Q: What does HSE06 with spin–orbit coupling give for electrons as charge carriers in BaGeB₂S₆ in P1?
A: The maximum S²σ/τ at 300 K is 12 ×10¹⁰ W/(m K² s), the maximum S²σ/τ at 600 K is 24 ×10¹⁰ W/(m K² s) and the maximum S²σ/τ at 900 K is 29 ×10¹⁰ W/(m K² s).

Q: What does r2SCAN with spin–orbit coupling give for hole carriers in Ti₂CaO₅ in Pmmn?
A: The maximum S²σ/τ at 300 K is 19 ×10¹⁰ W/(m K² s), the maximum S²σ/τ at 600 K is 29 ×10¹⁰ W/(m K² s) and the maximum S²σ/τ at 900 K is 31 ×10¹⁰ W/(m K² s).

Task: estimate the r2SCAN with spin–orbit coupling result for hole carriers in Nd₂O₂CN₂ in P-3m1.
Answer: maximum S²σ/τ at 300 K 21 ×10¹⁰ W/(m K² s), maximum S²σ/τ at 600 K 46 ×10¹⁰ W/(m K² s) and maximum S²σ/τ at 900 K 56 ×10¹⁰ W/(m K² s)

Q: What does HSE06 with spin–orbit coupling give for hole carriers in HfZnN₂ in I4₁/amd?
A: The maximum S²σ/τ at 300 K is 16 ×10¹⁰ W/(m K² s), the maximum S²σ/τ at 600 K is 43 ×10¹⁰ W/(m K² s) and the maximum S²σ/τ at 900 K is 67 ×10¹⁰ W/(m K² s).

Task: estimate the r2SCAN with spin–orbit coupling result for hole carriers in Zn₃Ba₄F₁₄ in P-62m (remark: The holes are so heavy that they may hop rather than move in bands, which the calculation assumes).
Answer: maximum S²σ/τ at 300 K 4.2 ×10¹⁰ W/(m K² s), maximum S²σ/τ at 600 K 7.8 ×10¹⁰ W/(m K² s) and maximum S²σ/τ at 900 K 8.9 ×10¹⁰ W/(m K² s)

Q: What does r2SCAN with spin–orbit coupling give for electrons as charge carriers in MoAl₆Sr₄O₁₆ in I-4m2 (remark: The electrons are so heavy that they may hop rather than move in bands, which the calculation assumes)?
A: The maximum S²σ/τ at 300 K is 4.2 ×10¹⁰ W/(m K² s), the maximum S²σ/τ at 600 K is 3.3 ×10¹⁰ W/(m K² s) and the maximum S²σ/τ at 900 K is 2.7 ×10¹⁰ W/(m K² s).

Q: What does HSE06 with spin–orbit coupling give for hole carriers in NaKS₂O₇ in P-1 (remark: The holes are so heavy that they may hop rather than move in bands, which the calculation assumes)?
A: The maximum S²σ/τ at 300 K is 5.4 ×10¹⁰ W/(m K² s), the maximum S²σ/τ at 600 K is 5.4 ×10¹⁰ W/(m K² s) and the maximum S²σ/τ at 900 K is 4.6 ×10¹⁰ W/(m K² s).

Task: estimate the r2SCAN with spin–orbit coupling result for electrons as charge carriers in MoAg₂O₄ in Fd-3m.
Answer: maximum S²σ/τ at 300 K 5.8 ×10¹⁰ W/(m K² s), maximum S²σ/τ at 600 K 14 ×10¹⁰ W/(m K² s) and maximum S²σ/τ at 900 K 22 ×10¹⁰ W/(m K² s)

Task: estimate the r2SCAN with spin–orbit coupling result for hole carriers in Ga₄MgO₇ in C2/c.
Answer: maximum S²σ/τ at 300 K 5.8 ×10¹⁰ W/(m K² s), maximum S²σ/τ at 600 K 7.8 ×10¹⁰ W/(m K² s) and maximum S²σ/τ at 900 K 8.8 ×10¹⁰ W/(m K² s)

Q: What does r2SCAN with spin–orbit coupling give for electrons as charge carriers in CuBiSe₂ in Pnma (remark: The undoped crystal's own electrons and holes change the coefficient by 10 μV/K or more up to 10¹⁹ per cm³ at 600 K and up to 10²⁰ at 900 K, and the second set's often at heavier doping and lower temperature too. Those values hang on the gap, and on giving electrons and holes the same relaxation time. r2SCAN usually makes a gap too narrow)?
A: The maximum S²σ/τ at 300 K is 24 ×10¹⁰ W/(m K² s), the maximum S²σ/τ at 600 K is 50 ×10¹⁰ W/(m K² s) and the maximum S²σ/τ at 900 K is 65 ×10¹⁰ W/(m K² s).

Task: estimate the r2SCAN with spin–orbit coupling result for electrons in Y2TeO6 in P212121.
Answer: maximum S²σ/τ at 300 K 3.0 ×10¹⁰ W/(m K² s), maximum S²σ/τ at 600 K 7.7 ×10¹⁰ W/(m K² s) and maximum S²σ/τ at 900 K 11 ×10¹⁰ W/(m K² s)

Task: estimate the r2SCAN with spin–orbit coupling result for electrons as charge carriers in HfIn₂S₃ in P2₁/m (remark: The undoped crystal's own electrons and holes change the coefficient by 10 μV/K or more up to 10¹⁹ per cm³ at 300 K, up to 10²⁰ at 600 K and up to 10²⁰ at 900 K, and the second set's often at heavier doping and lower temperature too. Those values hang on the gap, and on giving electrons and holes the same relaxation time. r2SCAN usually makes a gap too narrow. HSE06 gives these bands a gap of 0.11 eV).
Answer: maximum S²σ/τ at 300 K 9.2 ×10¹⁰ W/(m K² s), maximum S²σ/τ at 600 K 28 ×10¹⁰ W/(m K² s) and maximum S²σ/τ at 900 K 45 ×10¹⁰ W/(m K² s)

Task: estimate the r2SCAN with spin–orbit coupling result for electrons as charge carriers in TiInCuS₄ in Imma (remark: The undoped crystal's own electrons and holes change the coefficient by 10 μV/K or more up to 10¹⁹ per cm³ at 300 K, up to 10²⁰ at 600 K and up to 10²⁰ at 900 K, and the second set's often at heavier doping and lower temperature too. Those values, of which some even have their sign reversed, hang on the gap, and on giving electrons and holes the same relaxation time. r2SCAN can close a real gap. HSE06 gives these bands a gap of 0.58 eV).
Answer: maximum S²σ/τ at 300 K 5.3 ×10¹⁰ W/(m K² s), maximum S²σ/τ at 600 K 13 ×10¹⁰ W/(m K² s) and maximum S²σ/τ at 900 K 18 ×10¹⁰ W/(m K² s)

Q: What does r2SCAN with spin–orbit coupling give for hole carriers in ZnCa₂F₆ in P2₁/c (remark: The holes are so heavy that they may hop rather than move in bands, which the calculation assumes)?
A: The maximum S²σ/τ at 300 K is 2.4 ×10¹⁰ W/(m K² s), the maximum S²σ/τ at 600 K is 1.6 ×10¹⁰ W/(m K² s) and the maximum S²σ/τ at 900 K is 1.7 ×10¹⁰ W/(m K² s).

Q: What does HSE06 with spin–orbit coupling give for electrons as charge carriers in elpasolite ScKCs₂Cl₆?
A: The maximum S²σ/τ at 300 K is 21 ×10¹⁰ W/(m K² s), the maximum S²σ/τ at 600 K is 22 ×10¹⁰ W/(m K² s) and the maximum S²σ/τ at 900 K is 20 ×10¹⁰ W/(m K² s).

Task: estimate the r2SCAN with spin–orbit coupling result for electrons as charge carriers in ScNb₃P₆O₂₄ in R3 (remark: The electrons are so heavy that they may hop rather than move in bands, which the calculation assumes).
Answer: maximum S²σ/τ at 300 K 5.9 ×10¹⁰ W/(m K² s), maximum S²σ/τ at 600 K 5.6 ×10¹⁰ W/(m K² s) and maximum S²σ/τ at 900 K 5.0 ×10¹⁰ W/(m K² s)